Calculated properties

trigonal Sn3PtSe4S4 [P-3m1], (01-18) facet
functional: r2SCAN+rVV10
surface energy: 0.60 J/m2

monoclinic RhCr2NaO8 [C2/m]
functional: DFT (r2SCAN)
energy above hull: 0.0 meV/atom
cohesive energy: 4.73 eV/atom
density: 3.75 g/cm³

rhombohedral Au3KRb2As2 [R-3m]
functional: r2SCAN+rVV10
quadrupole coupling size (K): 1.78 MHz
highest NQR line (K): 0.890 MHz
field gradient's asymmetry (As): 0.00

cubic Zn3MgS4 [P-43m]
functional: DFT (r2SCAN)
formation energy: -1.14 eV/atom

tetragonal GaInFe2Ru2Cr2 [P-4m2], SL with (m, n) = (1, 1)
functional: PBEsol+DMFT
largest lasting moment of a d shell in the paramagnet: 2.112 μB
largest instantaneous moment of a d shell: 2.778 μB

a-GeO (atomic ratio Ge:O = 33.3:66.7), Cu replacing Ge, EF = E_VBM, μ_Cu = E(fcc Cu), μ_Ge = E(elemental Ge), energies per atom, average over sites
functional: DFT (r2SCAN)
remark: the same calculation in HSE06 failed its lab check; a learned potential made the glass
formation energy (charge 0): 6.10 eV
formation energy (charge -1): 7.40 eV
formation energy (charge -2): 10.48 eV

rhombohedral AlFe3Sc2 [R-3m]
functional: DFT (r2SCAN)
mean Bader charge (Sc): 1.43 e
mean Bader charge (Fe): -1.10 e
mean Bader charge (Al): 0.44 e

rock salt ScSe [Fm-3m], Mo replacing Sc, site fraction 1/16
functional: hybrid DFT (HSE06)
remark: doubtful
substitution energy: 3.31 eV

cubic Hf3CuN4 [Pm-3m]
functional: hybrid DFT (HSE06)
formation energy: -1.29 eV/atom

trigonal PtNiBa2O6 [P-3m1]
functional: r2SCAN+U
distance to the next valence band: 0.00 eV

rhombohedral PdNi8Sc3 [R3m]
functional: DFT (r2SCAN)
plasma frequency: 2.57 eV
rms Fermi velocity: 1.95 ×10⁵ m/s
resistivity times mean free path: 16.9 ×10⁻¹⁶ Ω m²
lowest plasma frequency: 2.44 eV
highest plasma frequency: 2.63 eV
resistivity times mean free path along best axis: 16.6 ×10⁻¹⁶ Ω m²

orthorhombic CoLaGe [Pnma]
functional: DFT (r2SCAN)
net magnetic moment: 0.00 μB/atom

rhombohedral PbGeSi3 [R3m], lattice parameters set to SnGeSi3 values
functional: DFT (r2SCAN)
computed band gap: 0.00 eV

rhombohedral AlSiTe [R-3m], hole-type charge carriers
functional: HSE06 with spin–orbit coupling
Seebeck coefficient at 900 K (doping 1e+18 per cm³): 549 μV/K
Seebeck coefficient at 900 K (doping 1e+19 per cm³): 353 μV/K
Seebeck coefficient at 900 K (doping 1e+20 per cm³): 169 μV/K

trigonal Pb2H2O2ClBr [P3m1]
functional: DFT (PBEsol)
static dielectric constant: 17.6

infinite-layer NiGdO2
functional: DFT (PBEsol)
density of states within about 0.2 eV of the Fermi level: 0.370 states/eV per atom
mean Fermi velocity: 4.175 10⁵ m/s
spin polarisation near the Fermi level: -11.11 %
shear modulus (Hill average): 80.64 GPa
Young's modulus (Hill average): 210.3 GPa
elastic constant C11: 386.3 GPa